r2SCAN with spin–orbit coupling run on Cu₃PS₄ (space group I4̄2m) (remark: The undoped crystal's own electrons and holes change the coefficient by 10 μV/K or more up to 10¹⁸ per cm³ at 900 K, and the second set's often at heavier doping and lower temperature too. Those values hang on the gap, and on giving electrons and holes the same relaxation time. r2SCAN usually makes a gap too narrow. HSE06 gives these bands a gap of 2.11 eV) finished: intrinsic Seebeck coefficient at 600 K with DOS scattering = -764 μV/K, intrinsic Seebeck coefficient at 900 K with DOS scattering = -546 μV/K
HSE06 with spin–orbit coupling run on BiSbS3 (space group Pnma) finished: intrinsic Seebeck coefficient at 900 K with DOS scattering = -751 μV/K
HSE06 with spin–orbit coupling run on Ta₂NiRuSn₂ (space group I4̄2d) finished: intrinsic Seebeck coefficient at 900 K with DOS scattering = -191 μV/K
HSE06 with spin–orbit coupling run on CuAl₂AsSe₂ (space group I4̄m2) finished: intrinsic Seebeck coefficient at 900 K with DOS scattering = -959 μV/K
r2SCAN with spin–orbit coupling run on TbCu₄In (space group F4̄3m) (remark: The undoped crystal's own electrons and holes change the coefficient by 10 μV/K or more up to 10²⁰ per cm³ at 300 K, up to 10²¹ at 600 K and up to 10²¹ at 900 K, and the second set's often at heavier doping and lower temperature too. Those values hang on the overlap, and on giving electrons and holes the same relaxation time. r2SCAN can close a real gap. In the DFT code and without spin-orbit coupling, HSE06 gives these bands no gap) finished: intrinsic Seebeck coefficient at room temperature with DOS scattering = -98 μV/K, intrinsic Seebeck coefficient at 600 K with DOS scattering = -71 μV/K, intrinsic Seebeck coefficient at 900 K with DOS scattering = -46 μV/K
HSE06 with spin–orbit coupling run on Sb2Te2Se (space group R3m) finished: intrinsic Seebeck coefficient at 600 K with DOS scattering = -139 μV/K, intrinsic Seebeck coefficient at 900 K with DOS scattering = -106 μV/K
r2SCAN with spin–orbit coupling run on MgMo₃S₄ (space group P1̄) (remark: The undoped crystal's own electrons and holes change the coefficient by 10 μV/K or more up to 10¹⁸ per cm³ at 900 K, and the second set's often at heavier doping and lower temperature too. Those values hang on the gap, and on giving electrons and holes the same relaxation time. r2SCAN usually makes a gap too narrow. HSE06 gives these bands a gap of 1.89 eV) finished: intrinsic Seebeck coefficient at 900 K with DOS scattering = -392 μV/K
r2SCAN with spin–orbit coupling run on MgSiAsP (space group I2₁2₁2₁) finished: intrinsic Seebeck coefficient at 900 K with DOS scattering = -767 μV/K
HSE06 with spin–orbit coupling run on Ba4Bi2O (space group I4mm) finished: intrinsic Seebeck coefficient at room temperature with DOS scattering = 14 μV/K
r2SCAN with spin–orbit coupling run on SrGa₂Te₄ (space group Cccm) (remark: The undoped crystal's own electrons and holes change the coefficient by 10 μV/K or more up to 10¹⁸ per cm³ at 600 K and up to 10¹⁹ at 900 K, and the second set's often at heavier doping and lower temperature too. Those values, of which some even have their sign reversed, hang on the gap, and on giving electrons and holes the same relaxation time. r2SCAN usually makes a gap too narrow. HSE06 gives these bands a gap of 0.85 eV) finished: intrinsic Seebeck coefficient at room temperature with DOS scattering = -831 μV/K, intrinsic Seebeck coefficient at 600 K with DOS scattering = -461 μV/K, intrinsic Seebeck coefficient at 900 K with DOS scattering = -322 μV/K
HSE06 with spin–orbit coupling run on LaP₅ (space group P2₁/m) finished: intrinsic Seebeck coefficient at room temperature with DOS scattering = 110 μV/K, intrinsic Seebeck coefficient at 600 K with DOS scattering = -99 μV/K, intrinsic Seebeck coefficient at 900 K with DOS scattering = -103 μV/K
HSE06 with spin–orbit coupling run on Ruddlesden-Popper Ba₃Zr₂S₇ (space group I4/mmm) finished: intrinsic Seebeck coefficient at 600 K with DOS scattering = -1039 μV/K, intrinsic Seebeck coefficient at 900 K with DOS scattering = -722 μV/K
r2SCAN with spin–orbit coupling run on CdS (space group R3m) finished: intrinsic Seebeck coefficient at 900 K with DOS scattering = -898 μV/K
HSE06 with spin–orbit coupling run on RbMo₃Se₃ (space group P6₃/m) finished: intrinsic Seebeck coefficient at room temperature with DOS scattering = -15 μV/K, intrinsic Seebeck coefficient at 600 K with DOS scattering = -8 μV/K, intrinsic Seebeck coefficient at 900 K with DOS scattering = -5 μV/K
r2SCAN with spin–orbit coupling run on Se2S (space group P1) (remark: The undoped crystal's own electrons and holes change the coefficient by 10 μV/K or more up to 10¹⁸ per cm³ at 900 K, and the second set's often at heavier doping and lower temperature too. Those values hang on the gap, and on giving electrons and holes the same relaxation time. r2SCAN usually makes a gap too narrow. HSE06 gives these bands a gap of 1.95 eV) finished: intrinsic Seebeck coefficient at 900 K with DOS scattering = -765 μV/K
HSE06 with spin–orbit coupling run on WN₂ (space group Fd3̄m) finished: intrinsic Seebeck coefficient at 900 K with DOS scattering = -710 μV/K